revPBE gives a neutral Ta-on-W antisite in TaWS2Se2 (space group P3m1) (24-atom cell, from the pure elements) (remark: doubtful: it includes the strain energy of another functional's geometry) an E_form of -0.66 eV.
revPBE gives WNi (space group Pm-3m) an E_f of 0.35 eV/atom.
DD-r2SCANH with spin-orbit coupling gives orthorhombic CaAl2ThO6 (space group Pmn21) a difference between the lowest direct and fundamental band gaps (E_dir − Eg) in DD-r2SCANH of 0.00 eV.
the Bethe-Salpeter equation (on r2SCAN's bands) gives orthorhombic LiMg2TcN4 (space group Pmn21) (gap: HSE06) a BSE-calculated electron–hole binding energy of the lowest-lying spin-singlet exciton of 1.071 eV, an energy of the first bright exciton relative to the lowest singlet exciton of 382 meV, an E(first non-dark singlet) − E(S1) of 23 meV, a first bright exciton's total oscillator strength of 0.17 per nm³, an oscillator strength of the first bright exciton along its strongest polarization direction of 0.5 per nm³ and a singlet–triplet exchange splitting of the lowest exciton of 272.5 meV.